Formula, Space group, Theory, Remark, Result
barium uranium neptunium oxide Ba2UNpO6, C2/m, r2SCAN+U, -, volume of the conventional unit cell 344.6 Å³; number of formula units Z 2
NbMoS3Se, P3m1, GFN1-xTB (tight binding), doubtful: it relaxed to a cell whose proportions differ from the given one's by over 8%, cell volume (6 atoms) 104.5 Å³